Computed values

- Ba6CoNi2Ge3 [Cm]: PBEsol volume of the conventional unit cell (24 atoms) 813.9 Å³
- rubidium potassium thallium fluoride (Rb2KTlF6) [C2/m]: r²SCAN volume of the conventional unit cell (20 atoms) 391.2 Å³
- Ga2In5PSb6 [R3m]: MACE-MPA-0+D3(BJ) (machine-learned potential) volume of the conventional unit cell (hexagonal axes, 42 atoms) 1328 Å³, volume per atom 31.62 Å³
- ZrCo2Si2 [I4/mmm]: r²SCAN volume of the conventional unit cell 132.8 Å³, number of formula units Z 2